Simulation summary

With r²SCAN+rVV10, we obtain for ThTaGe2 (space group #62) a total spin moment per formula unit of 0.00 μB.
With DFT (r2SCAN), we obtain for platinum dibismuthide (PtBi2) (space group #164) a net moment per formula unit of 0.00 μB.